Computed values

DFT-r2SCAN predicts that CoIr3Sb4Te4 (space group R3) (remark: doubtful) has an effective mass of electrons of 1.08 m_e.
DFT-r2SCAN gives HgS2Zn (space group Pmn2_1, orthorhombic) an effective mass of electrons of 0.13 m_e.
r2SCAN+rVV10 gives Sm2USe5 (space group Pnma) an effective mass of electrons of 1.50 m_e.
PBEsol+D3(BJ) predicts that Br2I2Sn (space group C2/c, monoclinic) (remark: doubtful) has an effective mass of electrons of 0.51 m_e.